Simulation summary

HSE06 predicts that CsPb₂F₅ [I4/mmm, tetragonal] has a calculated band gap energy Eg of the free-standing monolayer of 4.59 eV. HSE06 predicts that TaOAt₂ [C2/m, monoclinic] has a calculated band gap energy Eg of the free-standing monolayer of 1.44 eV. HSE06 predicts that LaNI [C2/m, monoclinic] has a calculated band gap energy Eg of the free-standing monolayer of 1.31 eV. HSE06 gives UI2F [R3m] a calculated band gap energy Eg of the free-standing monolayer of 1.93 eV. HSE06 gives LaYGeCl2 [P3m1] a calculated band gap energy Eg of the free-standing monolayer of 0.69 eV. HSE06 gives EuGa₂I₆ [R3, rhombohedral] a calculated band gap energy Eg of the free-standing monolayer of 3.06 eV. r2SCAN+rVV10 predicts that CuV₂F₁₂ [P1̄, triclinic] has a calculated band gap energy Eg of the free-standing monolayer of 1.13 eV and a calculated monolayer minimum same-spin direct bandgap of 1.14 eV. HSE06 predicts that KBr₂F₈ [C2/m, monoclinic] has a calculated band gap energy Eg of the free-standing monolayer of 1.44 eV. HSE06 gives Pd(O2)F2 [P-1] a calculated band gap energy Eg of the free-standing monolayer of 2.38 eV. r2SCAN+U+rVV10 predicts that V₂IBr₃ [C2/m, monoclinic] has a calculated band gap energy Eg of the free-standing monolayer of 2.94 eV, a calculated lowest single-layer direct bandgap of 3.01 eV and a calculated Eg (monolayer, with SOC) of 2.93 eV. HSE06 predicts that calcium selenite [P2₁/c, monoclinic] has a calculated band gap energy Eg of the free-standing monolayer of 6.04 eV. HSE06 predicts that platinum(II) bromide [P2₁/c, monoclinic] has a calculated band gap energy Eg of the free-standing monolayer of 2.95 eV.